CaCo2Zn in R3m, rhombohedral by DFT-r2SCAN => V_zz(Ca) -3.40 ×10²¹ V/m², η_Q(Ca) 0.00, magnitude of e²qQ/h at the Ca site 3.35 MHz, frequency of the uppermost Ca NQR line 0.719 MHz, V_zz(Zn) 7.26 ×10²¹ V/m², η_Q(Zn) 0.00